* C₁₅H₁₇N₅O₂ (P1̄, no. 2): r²SCAN+rVV10 unit cell volume 706.7 Å³, number of atoms in the cell 78, volume per atom 9.060 Å³
* InGa₂P₃ (Imm2, no. 44): PET-OMat-S (machine-learned potential) conventional cell volume 271.1 Å³, number of formula units Z 2
* Ni₆CuAl (P4/mmm, no. 123): EAM (force field) conventional cell volume (Z = 1) 92.35 Å³
* Ag₃AuSn₄Sb₄ (P4̄3m, no. 215): optB88-vdW cell volume V (12 atoms) 329.0 Å³, volume per atom 27.42 Å³
* rock-salt YAs: PBE cell volume 197.7 Å³, number of formula units Z 4
* Cu₈Ga (I4/mmm, no. 139): r²SCAN+rVV10 cell volume (18 atoms) 209.0 Å³
* CeS (Fm-3m): PBE unit cell volume (Z = 4) 184.0 Å³
* rock-salt SnSe (Fm3̄m, no. 225): MACE-MPA-0 (machine-learned potential) unit cell volume 221.0 Å³, number of formula units Z 4
* AgCdHgBSe₄ (I4̄, no. 82): PET-MAD-S 1.6 (machine-learned potential) volume of the conventional unit cell (16 atoms) 383.3 Å³
* In3Al6B2C (C2/m): PBEsol cell volume V (Z = 2) 412.9 Å³
* PbGe₂Se₂Te (Cm, no. 8): PBEsol volume of the unit cell (12 atoms) 305.6 Å³, volume per atom 25.47 Å³
* Hf₂GaN (P6₃/mmc, no. 194): r2SCAN unit cell volume 123.0 Å³, number of atoms in the cell 8
* CoPtNi₂ (F222, no. 22): HSE06 cell volume V (Z = 4) 203.2 Å³
* InAl3Sb2As2 (R3m): PBEsol0 unit cell volume (hexagonal axes, 24 atoms) 639.9 Å³
* Ca₂₄PtSn₃O₃₂ (Pm3̄m, no. 221): r²SCANh unit cell volume (60 atoms) 853.8 Å³
* C15 HfCo₂ (Fd3̄m, no. 227): PBEsol unit cell volume (24 atoms) 310.1 Å³
* Ga₂Al₂NSb₃ (P3m1, no. 156): PET-OMat-S (machine-learned potential) unit-cell volume (Z = 1) 199.3 Å³, volume per atom 24.91 Å³
* ZrTiSe₄ (P2/m, no. 10): HSE06+D3(BJ) unit-cell volume (6 atoms) 132.1 Å³
* AgLaO₂ (P6₃/mmc, no. 194): SCAN+rVV10 conventional cell volume 125.7 Å³, number of formula units Z 2
* MgSiAs₂ (R3̄m, no. 166): rSCAN conventional cell volume (hexagonal axes, 12 atoms) 224.9 Å³, volume per atom 18.74 Å³
* TlMn₃VO₆ (Cm, no. 8): PBE+U unit-cell volume (22 atoms) 303.2 Å³
* MgZrIrAl (F4̄3m, no. 216): r²SCAN+rVV10 cell volume V (16 atoms) 263.2 Å³
* K₂PdBr₂F₂ (Cm, no. 8): r2SCAN unit cell volume (14 atoms) 348.9 Å³
* CeZnPO (R-3m): r²SCAN+rVV10 unit cell volume (hexagonal axes, 24 atoms) 426.0 Å³
* In₂AlN₃ (I4̄m2, no. 119): PBEsol unit-cell volume (12 atoms) 162.9 Å³
* delafossite CuInO₂ (R3̄m, no. 166): r2SCAN unit cell volume (hexagonal axes, Z = 3) 164.0 Å³
* KBiO₂ (Cm, no. 8): r2SCAN cell volume 143.0 Å³, number of formula units Z 2
* HfZr2CN2 (Immm): PBEsol cell volume V (Z = 2) 144.4 Å³
* Cs3VO2S2 (Imm2): MACE-MPA-0 (machine-learned potential) volume of the unit cell 528.1 Å³, number of atoms in the cell 16
* Sc2InGa (Cmcm): r2SCAN volume of the unit cell (16 atoms) 339.0 Å³
* CdZr3 (I4/mmm): PET-MAD-S 1.6 (machine-learned potential) conventional cell volume (8 atoms) 178.1 Å³
* SnPN3 (Amm2): PET-OMAD-S (machine-learned potential) unit cell volume 137.7 Å³, number of atoms in the cell 10, volume per atom 13.77 Å³